{"formula": "ZrAlC", "sg": "P4/nmm", "xc": "DFT-r2SCAN", "conventional cell volume [Å³]": 84.90, "number of atoms in the cell": 6}
{"formula": "Ca4BiI5", "sg": "I4/mmm", "xc": "DFT (LDA)", "conventional cell volume [Å³]": 771.1, "number of atoms in the cell": 20}